Calculated properties

compound, space group, case, method, remark, surface formation energy [J/m²]
Ba2LuAuO4, P4/mmm, (110) surface, r2SCAN, -, 0.73
beta-RbCrCl3, #12, "(100) face, 12.0 Å thick", LDA, not the ground state; doubtful: it includes the strain energy of another functional's geometry, 0.20
TiP2O7, Pa-3, "(100) surface, ending in O over P", r2SCAN, -, 0.72
hexagonal Ca3Mg6Ge2Si3, #176, (11-20) face, r2SCAN, may be polar, 0.97
hexagonal HoMn6Sn6, #191, (10-11) face, r2SCAN, -, 0.93
tetragonal Ca2Pt7GaP3, #119, (103) face, r2SCAN, -, 1.25
CrGe, P213, "(100) surface, ending in Cr over Ge", r2SCAN, -, 1.15
orthorhombic Cs2WO4 (cesium tungstate), #42, (100) face, r2SCAN+rVV10, -, 0.23
SiTe2O8, P2, (10-1) surface, r2SCAN, perhaps lowered by a distortion, 1.54
Ti3NbTc4, I4/mmm, (211) surface, r2SCAN, -, 3.02
triclinic YZr4O9, #1, (10-1) face, r2SCAN, -, 0.95
hexagonal LaMoGe3, #194, (11-20) face, r2SCAN, -, 1.12
trigonal MgMo2N4H2, #164, (0001) face, r2SCAN+rVV10, -, 0.27
rhombohedral Nb6MoRu, #166, (0001) face, r2SCAN+rVV10, -, 2.99
weberite-type Y3TaO7, #20, (011) face, r2SCAN, -, 0.94
orthorhombic TiMnH, #51, (111) face, r2SCAN, -, 1.66